Computed values

| crystal | symmetry | case | functional | remark | result |
|---|---|---|---|---|---|
| amorphous Ge–Te–S (46 at.% Ge, 14 at.% Te and 40 at.% S) | - | - | r2SCAN+rVV10 | a learned potential made the glass | vibrational entropy S_vib at 300 K 4.37 k_B per atom; vibrational zero-point energy 32.5 meV/atom |
| In₇Sn₂ | P3̄1m | - | DFT-r2SCAN | - | atomization energy per atom 2.54 eV/atom; D(EF) 0.50 per eV per atom; γ_band 10.53 mJ/(mol K²); density ρ 7.23 g cm⁻³; formation energy with SOC 0.055 eV/atom |
| Ti₂RuSi₂ | P4/mbm | - | DFT-r2SCAN | - | formation energy relative to the convex hull 45 meV/atom; atomization energy per atom 5.83 eV/atom; D(EF) 0.50 per eV per atom; γ_band 5.95 mJ/(mol K²); density ρ 5.79 g cm⁻³ |
| Nb₁₄VSn | P4/mmm | - | DFT-r2SCAN | - | formation energy relative to the convex hull 40 meV/atom; atomization energy per atom 6.15 eV/atom; D(EF) 1.12 per eV per atom; γ_band 42.2 mJ/(mol K²); density ρ 8.46 g cm⁻³; formation energy with SOC -0.025 eV/atom |
| Rb₂ScSi₄O₁₀F | I4/m | - | DFT-r2SCAN | - | Cv (T = 50 K) 65 J/(mol K); Cv (T = 100 K) 140 J/(mol K); Cv (T = 200 K) 245 J/(mol K); Cv (T = 298 K) 306 J/(mol K); Cv (T = 600 K) 392 J/(mol K); Cv (T = 1000 K) 427 J/(mol K) |
| amorphous Si₀.₄₆₁B₀.₂₅₈C₀.₂₈₁:H (11 at.% H, mass density 2.275 g cm⁻³) | - | - | r2SCAN+rVV10 | a learned potential made the glass | vibrational entropy S_vib at 300 K 1.41 k_B per atom; vibrational zero-point energy 110 meV/atom |
| Fe₂Co₅AlB₂ | P4/mbm | - | DFT-r2SCAN | - | formation energy relative to the convex hull 83 meV/atom; atomization energy per atom 5.13 eV/atom; D(EF) 0.29 per eV per atom; γ_band 6.9 mJ/(mol K²); density ρ 7.55 g cm⁻³ |
| La2CrAl3 | P63/mmc | - | DFT-r2SCAN | - | formation energy relative to the convex hull 36 meV/atom; atomization energy per atom 4.08 eV/atom; D(EF) 0.32 per eV per atom; γ_band 4.44 mJ/(mol K²); density ρ 5.06 g cm⁻³ |
| LiMgBi | F4̄3m | - | a learned potential, harmonic, on a structure that the potential relaxed and DFT didn't | - | upper-to-lower edge frequency ratio of the lowest phonon band gap (machine-learning potential, 1 if no gap) 1.97; ZPE (MLIP) 33.2 meV/atom; vibrational entropy at 298 K from a machine-learning potential 102.6 J/(mol K) |
| YAgAuIn | F4̄3m | - | DFT-r2SCAN | - | formation energy relative to the convex hull 46 meV/atom; atomization energy per atom 3.81 eV/atom; D(EF) 0.34 per eV per atom; γ_band 3.20 mJ/(mol K²); density ρ 10.09 g cm⁻³; formation energy with SOC -0.613 eV/atom |
| FeSi-type PdAl | - | - | DFT-r2SCAN | - | Cv (T = 50 K) 10.0 J/(mol K); Cv (T = 100 K) 26.4 J/(mol K); Cv (T = 200 K) 41.0 J/(mol K); Cv (T = 298 K) 45.4 J/(mol K); Cv (T = 600 K) 48.8 J/(mol K); Cv (T = 1000 K) 49.4 J/(mol K) |
| W2RuPt | P4/mmm | - | PET-OMAD-S (machine-learned potential) | - | S at 298.15 K 140.84 J/(mol K) |
| AgCu₂PdF₈ | C2/m | - | DFT-r2SCAN | - | 50 K vibrational entropy 35 J/(mol K); 100 K vibrational entropy 106 J/(mol K); 200 K vibrational entropy 239 J/(mol K); 298 K vibrational entropy 337 J/(mol K); 600 K vibrational entropy 533 J/(mol K); 1000 K vibrational entropy 683 J/(mol K) |
| Sc₁₂Co₅Ga | Immm | - | DFT-r2SCAN | - | formation energy relative to the convex hull 20 meV/atom; atomization energy per atom 4.40 eV/atom; D(EF) 0.56 per eV per atom; γ_band 23.6 mJ/(mol K²); density ρ 4.38 g cm⁻³ |
| CdAu₂SnS₄ | P2/c | - | r2SCAN, harmonic, at constant volume | - | CV(298 K) from r2SCAN harmonic phonons 183.2 J/(mol K) |
| V₅CrGa₂ | P4̄m2 | - | DFT-r2SCAN | - | formation energy relative to the convex hull 33 meV/atom; atomization energy per atom 4.28 eV/atom; D(EF) 0.69 per eV per atom; γ_band 12.88 mJ/(mol K²); density ρ 6.67 g cm⁻³ |
| LaHf3N4 | P63/mmc | - | r2SCAN, quasi-harmonic to first order, at constant pressure, with the electrons' part, if any | - | r2SCAN-calculated heat capacity Cp at 300 K 166.4 J/(mol K) |
| Mg4GaSn2 | P1 | - | DFT-r2SCAN | - | formation energy relative to the convex hull 160 meV/atom; atomization energy per atom 2.38 eV/atom; D(EF) 0.30 per eV per atom; γ_band 4.90 mJ/(mol K²); density ρ 4.15 g cm⁻³; formation energy with SOC -0.069 eV/atom |
| Sr3Al3Ge2SbO14 | P321 | - | DFT-r2SCAN | - | 50 K vibrational entropy 30 J/(mol K); 100 K vibrational entropy 110 J/(mol K); 200 K vibrational entropy 283 J/(mol K); 298 K vibrational entropy 432 J/(mol K); 600 K vibrational entropy 764 J/(mol K); 1000 K vibrational entropy 1037 J/(mol K) |
| BaAlSi₄O₃N₅ | Cmc2₁ | - | DFT-r2SCAN | - | Cv (T = 50 K) 29 J/(mol K); Cv (T = 100 K) 73 J/(mol K); Cv (T = 200 K) 151 J/(mol K); Cv (T = 298 K) 210 J/(mol K); Cv (T = 600 K) 295 J/(mol K); Cv (T = 1000 K) 328 J/(mol K) |
| TaW₄Mo | P2₁/m | - | DFT-r2SCAN | - | formation energy relative to the convex hull 2 meV/atom; atomization energy per atom 7.66 eV/atom; D(EF) 0.35 per eV per atom; γ_band 4.98 mJ/(mol K²); density ρ 17.35 g cm⁻³; formation energy with SOC -0.082 eV/atom |
| amorphous Si-O-N (N/(N+O) = 0.15) | - | - | r2SCAN+rVV10 | a learned potential made the glass | vibrational entropy S_vib at 300 K 1.55 k_B per atom; vibrational zero-point energy 106 meV/atom |
| Ca₂ZnAl | P4/mmm | - | DFT-r2SCAN | - | formation energy relative to the convex hull 63 meV/atom; atomization energy per atom 2.53 eV/atom; D(EF) 0.41 per eV per atom; γ_band 3.88 mJ/(mol K²); density ρ 2.84 g cm⁻³ |
| Ba2NiZn | P63/mmc | double counting: fixed, bands: r2scan, kelvin: 600 | r2SCAN+DMFT at 600 K with a fixed double counting | - | proportion of states on the magnetic ions at the poorer edge of the DMFT band gap, defined as 0 if the gap is absent or set by a broad band 0.00 %; electronic heat capacity coefficient by DMFT 5.56 mJ/(mol K²) |
| Li2PdIn | F-43m | - | DFT-r2SCAN | - | formation energy relative to the convex hull 0.0 meV/atom; atomization energy per atom 2.93 eV/atom; D(EF) 0.35 per eV per atom; γ_band 3.32 mJ/(mol K²); density ρ 6.08 g cm⁻³ |
| La₃Co₂Ge₂ | Immm | - | DFT-r2SCAN | - | formation energy relative to the convex hull 131 meV/atom; atomization energy per atom 4.67 eV/atom; D(EF) 0.67 per eV per atom; γ_band 11.06 mJ/(mol K²); density ρ 6.77 g cm⁻³ |
| Mg5Ni2Ga12 | Cmmm | - | DFT-r2SCAN | - | formation energy relative to the convex hull 62 meV/atom; atomization energy per atom 2.90 eV/atom; D(EF) 0.30 per eV per atom; γ_band 13.5 mJ/(mol K²); density ρ 5.61 g cm⁻³ |
| Ta₅Zn | Cmmm | - | DFT-r2SCAN | - | formation energy relative to the convex hull 90 meV/atom; atomization energy per atom 6.84 eV/atom; D(EF) 0.97 per eV per atom; γ_band 13.74 mJ/(mol K²); density ρ 15.46 g cm⁻³; formation energy with SOC 0.033 eV/atom |
| Y₂Fe₂C₃ | C2/m | - | DFT-r2SCAN | - | formation energy relative to the convex hull 117 meV/atom; atomization energy per atom 5.99 eV/atom; D(EF) 0.45 per eV per atom; γ_band 7.35 mJ/(mol K²); density ρ 6.23 g cm⁻³ |
| Hf2Cr3Pt | R-3m | - | PBEsol+DMFT | - | electronic specific heat coefficient 21.492 mJ/(mol K²) |
| InCoS₂ | R3̄m | using the AuCoS₂ cell parameters | PBEsol+DMFT | - | electronic specific heat coefficient 2.880 mJ/(mol K²) |
| SrAu₉Sn₂ | R3̄m | - | DFT-r2SCAN | - | formation energy relative to the convex hull 74 meV/atom; atomization energy per atom 3.47 eV/atom; D(EF) 0.32 per eV per atom; γ_band 9.0 mJ/(mol K²); density ρ 13.62 g cm⁻³; formation energy with SOC -0.211 eV/atom |